Formula	Symmetry	Case	Theory	Remark	Result
tetragonal scheelite LuNbO4	-	-	GGA-PBEsol	-	lowest zone-center optical phonon frequency (negative if imaginary) 99.85 cm⁻¹; one-third of the trace of the high-frequency dielectric tensor 5.043; polarization-averaged long-wavelength refractive index 2.246; birefringence (ne − no) -0.079
tetragonal ReNi5Al	#123	-	TM	doubtful: it includes the strain energy of another functional's geometry	formation energy per atom 0.05 eV/atom
orthorhombic LaZn	#63	-	r2SCAN meta-GGA	-	DOS at the Fermi level 0.93 per eV per atom
orthorhombic Cu2Au3In	#65	-	r2SCAN meta-GGA	-	PDOS(EF) of copper 3d orbitals per eV per atom of Cu 0.11; PDOS(EF) of gold 5d orbitals per eV per atom of Au 0.086; PDOS(EF) of indium 5s orbitals per eV per atom of In 0.14; PDOS(EF) of indium 5p orbitals per eV per atom of In 0.38
triclinic AgZnF5	#2	-	r2SCAN meta-GGA	-	nearest-neighbour Ag–F distance 1.92 Å; nearest-neighbour Zn–F distance 1.96 Å
PbSe	P4/nmm	-	rVV10	-	lowest zone-center optical phonon frequency (negative if imaginary) 46.28 cm⁻¹
rhombohedral Na5Ga2	#166	-	HSE06 hybrid DFT	-	lowest zone-center optical phonon frequency (negative if imaginary) 26.03 cm⁻¹
monoclinic KErW2O8	#15	neutral vacant W site (VW), W-rich conditions	r2SCAN meta-GGA	-	change in the non-4f part of the net moment 0.0 μ_B